{"compound": "PtCd", "space_group": "#129", "method": "HSE06 hybrid DFT", "density of states within about 0.2 eV of the Fermi level [states/eV per atom]": 0.353}
{"compound": "La2AgAu4Ga3", "space_group": "#115", "method": "r2SCAN meta-GGA", "resistivity times mean free path along worst axis [×10⁻¹⁶ Ω m²]": 30.9}
{"compound": "K2NaTlAs2", "space_group": "#72", "method": "r2SCAN+rVV10", "energy above hull [meV/atom]": 0.0, "cohesive energy [eV/atom]": 2.41, "density [g/cm³]": 4.29, "formation energy with spin-orbit coupling [eV/atom]": -0.507}
{"compound": "Rb2NaPu3O12", "space_group": "#166", "method": "r2SCAN meta-GGA", "formation energy [eV per atom]": -2.34}